First-principles data

Q: What does r2SCAN with HSE06 band edges give for a substitutional F impurity at the O site in SrGa₂O₄ (P2₁/c) (at (0.19, 0.72, 0.42) on a 4e lattice site)?
A: The (+/0) defect level above the top of the valence band is 3.75 eV and the donor ionization energy (+/0) is 0.78 eV.

Task: estimate the r2SCAN result for Y₆Ge₂AsS₃ (C2/m).
Answer: DOS at E_F 0.17 per eV per atom

Q: What does r2SCAN+U give for La₂CoSnO₆ (C2/m)?
A: The average QTAIM atomic volume of La is 18.2 Å^3, the average QTAIM atomic volume of Co is 8.9 Å^3, the average QTAIM atomic volume of Sn is 9.5 Å^3 and the average QTAIM atomic volume of O is 12.7 Å^3.

Q: What does r2SCAN+rVV10 with HSE06 band edges give for the L10 NbIr (101)/orthorhombic AlGaN₂ (100) [wurtzite (11-20)] interface (remark: this method failed a lab check: a barrier's change between two metals on one substrate)?
A: The n-type SBH is 1.89 eV and the p-type SBH is 2.50 eV.

Q: What does r2SCAN give for CsNb6S8 (P-3)?
A: The R(450 nm) is 41 %, the R(550 nm) is 43 %, the R(633 nm) is 40 % and the R(650 nm) is 41 %.

Q: What does r2SCAN give for Pd₃Pt₂Zn₂ (C2/m)?
A: The principal component of the electric field gradient at the zinc site is 2.00 ×10²¹ V/m², the (V_xx − V_yy)/V_zz at the Zn site is 0.00, the Zn NQCC (absolute value) is 5.90 MHz and the max. NQR freq. (Zn) is 1.77 MHz.

Q: What does r2SCAN+U+rVV10 give for O1-NiO₂ (P3̄m1) (T = 600 K)?
A: The lattice thermal conductivity κ_L is 120 W m-1 K-1, the phonon thermal conductivity of the isotopically pure crystal is 130 W m-1 K-1, the lattice thermal conductivity at a grain size of 100 nm is 67 W m-1 K-1, the lattice thermal diffusivity (D_lat) is 31 mm²/s, the ρc_v is 3.81 MJ/(m³ K) and the anharmonic linewidth/frequency (heat-capacity-weighted, %) is 0.47.

Task: estimate the r2SCAN result for NaZnAlN₂ (P2₁/c).
Answer: total magnetic moment per atom 0.00 μB per atom